According to HSE06+SOC, hole carriers in AuSiAs (C2) has a Seebeck coefficient at 300 K (doping 1e+18 per cm³) of 457 μV/K, a Seebeck coefficient at 300 K (doping 1e+19 per cm³) of 272 μV/K, a Seebeck coefficient at 300 K (doping 1e+20 per cm³) of 135 μV/K and a Seebeck coefficient at 300 K (doping 1e+21 per cm³) of 45 μV/K.
At the AM05 level, PdCuGa₂ (P4/mmm) shows a lowest optical phonon at the zone centre (negative if imaginary) of 80.90 cm⁻¹.
At the DFT-r2SCAN level, SrLa₃Ir (Imma) shows a nearest neighbours (La–Ir) of 2.88 Å and a nearest neighbours (Sr–La) of 3.89 Å.
At the HSE06 fit to orders, Monte Carlo level, vanadium(III) oxyfluoride (Pmn2₁) (couplings: orders-hse06, transition: Curie, tesla: 5) shows a Curie temperature by the fit to orders in HSE06 of 157 K.
According to DFT-r2SCAN, Mg₂Rh₉Ir (P4/mmm) has a colour CIELAB (L*) of 90, a colour CIELAB (a*) of 1, a colour CIELAB (b*) of 4 and a colour CIELAB (C*) of 4.
According to r2SCAN+rVV10, K₂TlSnBr₆ (P2₁/c) has a field gradient Vzz (Sn) of 1.42 ×10²¹ V/m² and a field gradient's asymmetry (Sn) of 0.38.
At the HSE06+BSE level, XeC₂O₄F₂ (C2/m) (at a pressure of 6 GPa) shows a binding energy of the lowest direct exciton of 3.022 eV and an energy of the lowest bright exciton of 2.827 eV.
According to DFT-r2SCAN, Cs₂ReClF₆ (C2/m) has a sizes of spin moments (with spin-orbit coupling, Re) of 0.86 μB and a net spin moment (with spin-orbit coupling) of 1.92 μB per formula unit.
According to r2SCAN+rVV10, Ba₆Pt₂Au (P3̄1m) has an electrons per atom (filled shells, Ba 5p) of 6.0, a band centre from the Fermi level (filled shells, Ba 5p) of -14.30 eV, an electrons per atom (filled shells, Pt 5d) of 9.5, a band centre from the Fermi level (filled shells, Pt 5d) of -3.09 eV, an electrons per atom (filled shells, Au 5d) of 9.8 and a band centre from the Fermi level (filled shells, Au 5d) of -4.93 eV.
According to DFT-PBEsol, Ru₂Ir₉Co (P4/mmm) (+1% equibiaxial strain in (100)) has a lattice constant c of 11.49 Å, a density of 19.94 g/cm³, a mean distance to the nearest neighbour of 2.674 Å, a shortest distance from Co to its first shell of neighbours of 2.668 Å, a longest distance from Co to its first shell of neighbours of 2.697 Å and a strain normal to the (100) plane of -0.782 %.
According to DFT-r2SCAN, Ba₂Au₄AlGe₃ (P4̄m2) has a volume of 22.6 Å³/atom.
According to r2SCAN+rVV10, Rh(111) on NaTaO3(010) (orthorhombic perovskite structure) has a spacing of 2.21 Å.